Simulation summary

Q: What does DFT-r2SCAN give for CrFe3 in #225?
A: The density of electronic states at εF is 0.76 per eV per atom.

Task: estimate the DFT-r2SCAN result for the Fe5Al4Si(105) surface in #123.
Answer: E_vac − EF 4.7 eV

Task: estimate the r²SCAN+rVV10 result for P6322 Ni3N(11-21) on P6/mmm YCu5(10-10).
Answer: work of interfacial separation 3.63 J m-2, minimum distance across the interface d_min 2.27 Å and work function difference (Ni3N minus YCu5) 1.60 eV

Q: What does SCAN+rVV10 give for BeCd2O3 in Imm2?
A: The me* is 0.20 mₑ.

Q: What does r²SCAN+rVV10 give for In2Sn2S5 in #11?
A: The D_calc is 4.93 g/cm^3, the decomposition energy (negative if stable) is 10 meV atom⁻¹ and the E_coh per atom is 3.72 eV/atom.

Q: What does HSE06+SOC give for electrons in NaCu2NbS4 in Ama2?
A: The Seebeck coefficient at 600 K and a carrier concentration of 1e+18 cm⁻³ is -700 uV/K, the Seebeck coefficient at 600 K and a carrier concentration of 1e+19 cm⁻³ is -502 uV/K, the Seebeck coefficient at 600 K and a carrier concentration of 1e+20 cm⁻³ is -306 uV/K and the Seebeck coefficient at 600 K and a carrier concentration of 1e+21 cm⁻³ is -127 uV/K.

Q: What does DFT-r2SCAN give for CaAu2F8 in #97?
A: The energy separation ΔE to the next valence band is 0.05 eV.

Q: What does DFT-r2SCAN give for SrRhGeN in #129?
A: The volume per atom is 18 Å3/atom.

Task: estimate the DFT-r2SCAN result for Hf2NbSnS8 in #10 (uniaxially strained by +2% along [001]).
Answer: mean density of states in a window of roughly ±0.4 eV centred on EF 0.262 states/eV per atom

Task: estimate the DFT-r2SCAN result for Li2Si2O5 in Ccc2.
Answer: C44 40.7 GPa, C55 68.4 GPa and C66 58.0 GPa

Task: estimate the r²SCAN+rVV10 result for Pm-3m LaAlO3 (110) covered by P-43m Cu3VS4 (110).
Answer: minimum distance across the interface d_min 1.95 Å and interfacial dipole -0.37 eV

Task: estimate the DFT-r2SCAN result for Ge3MoN3 in #2.
Answer: D_calc 6.03 g/cm^3, decomposition energy (negative if stable) 60 meV atom⁻¹, E_coh per atom 4.72 eV/atom and density of states at the Fermi level 0.06 per eV per atom

Task: estimate the DFT-HSE06 result for KLuMgSe3 in #63.
Answer: computed min. direct gap 3.44 eV and computed band gap in the presence of spin-orbit coupling 3.26 eV

Q: What does DFT-r2SCAN give for La2Mg4PdPt in #38?
A: The Pt 5d PDOS per atom integrated over occupied states is 9.2 and the barycentre of the filled part of the Pt 5d band referenced to the Fermi energy is -3.47 eV.

Task: estimate the DFT-r2SCAN result for Eu3GaO6 in #36.
Answer: net magnetization 1.49 T

Q: What does DFT-r2SCAN give for UWB4 in #65?
A: The one-dimensional rms displacement of U atoms at 298 K is 0.046 Å, the one-dimensional rms displacement of W atoms at 298 K is 0.045 Å and the one-dimensional rms displacement of B atoms at 298 K is 0.060 Å.

Q: What does HSE03 give for Y2AgGe in #38?
A: The lowest q = 0 optical phonon frequency ν_opt (minus sign if imaginary) is 87.69 cm^-1.

Q: What does DFT-r2SCAN give for PdCu5Zn4 in #12?
A: The volume per atom is 13 Å3/atom.

Q: What does DFT-r2SCAN give for Ba2Pt2Sn in #71?
A: The Sn 5p PDOS per atom integrated over occupied states is 3.4 and the barycentre of the filled part of the Sn 5p band referenced to the Fermi energy is -2.39 eV.

Q: What does DFT-r2SCAN give for Tb2Ti2O5S2 in #139 (temp. 600 K)?
A: The a-axis phonon thermal conductivity κph is 4.4 W m⁻¹ K⁻¹, the b-direction phonon thermal conductivity kph is 4.4 W m⁻¹ K⁻¹ and the κL,c is 2.0 W m⁻¹ K⁻¹.

Q: What does DFT-r2SCAN give for diniobium carbide in #58 (non-spin-polarized)?
A: The D_calc is 7.81 g/cm^3, the E_coh per atom is 7.39 eV/atom and the density of states at the Fermi level is 0.394 per eV per atom.
As measured, Nb2C (L'3 type, P63/mmc) has a density of 7.83 g/cm³. As measured, Nb2C (hexagonal, P63/mmc) has a cohesive energy of 8.1 eV per atom (atomization energy from thermochemical data at 298 K).

Q: What does r²SCAN and r²SCAN+rVV10 give for MoP2O8 in #18 (remark: signs depend on the cell's orientation)?
A: The linear electrooptic coefficient r52 (electronic only) is -0.43 pm/V, the linear electrooptic coefficient r41 (electronic only) is -0.40 pm/V and the linear electrooptic coefficient r63 (electronic only) is -0.39 pm/V.

Q: What does DFT-r2SCAN give for aluminium cyclohexaphosphate (aluminum metaphosphate) (temp. 600 K)?
A: The lattice heat conductivity is 2.0 W m⁻¹ K⁻¹, the lattice thermal conductivity without isotope scattering is 2.0 W m⁻¹ K⁻¹, the κL at 100 nm grain size is 1.7 W m⁻¹ K⁻¹, the phonon thermal diffusivity is 0.80 mm²/s, the heat capacity at constant volume (Cv) is 2.44 MJ/(m³ K) and the heat-capacity-weighted mean anharmonic linewidth relative to frequency (%) is 4.1.

Q: What does DFT-r2SCAN give for Mn3TiSe6 in #146?
A: The computed bandgap energy is 0.0 eV.

Task: estimate the HSE06+D3(BJ) result for Hf2PtS5Se in #156 (uniaxial ε_[1-100] = +2%, ε⊥ = 0).
Answer: lowest q = 0 optical phonon frequency ν_opt (minus sign if imaginary) 25.21 cm^-1

Q: What does DFT-r2SCAN give for Dy2Ru3Ge5 in #72?
A: The mean atoms-in-molecules (AIM) basin volume for Dy is 16.2 Å³, the mean atoms-in-molecules (AIM) basin volume for Ru is 18.9 Å³ and the mean atoms-in-molecules (AIM) basin volume for Ge is 17.0 Å³.

Task: estimate the r²SCAN+U result for Ti3Ta2V4WO20 in Cm.
Answer: bulk modulus K 185 GPa

Q: What does DFT-r2SCAN give for MgIr2Sn in #123?
A: The color coordinate L* is 75, the CIELAB a* (+ red, − green) is 0.00, the CIE 1976 b* coordinate is 3 and the metric chroma C*ab is 3.

Q: What does DFT-r2SCAN give for iron phosphate in #2?
A: The a-axis length is 5.267 Å, the length of lattice vector b is 5.318 Å and the length of lattice vector c is 6.337 Å.

Task: estimate the MVS result for SrBi2O6 in #162.
Answer: computed bandgap energy 2.3 eV
Experiment gives it an optical gap of 1.93 eV (diffuse reflectance).

Q: What does SevenNet-l3i5 (machine-learned potential) give for gallium tantalate in #1?
A: The transverse sound velocity vt of the polycrystalline aggregate is 2.901 km/s and the Debye temperature from elastic constants is 433.6 K.

Task: estimate the r²SCAN+U result for Cr2ReO6 in P42/mnm.
Answer: mean atoms-in-molecules (AIM) charge on Cr 1.93 e, mean atoms-in-molecules (AIM) charge on Re 2.87 e and mean atoms-in-molecules (AIM) charge on O -1.12 e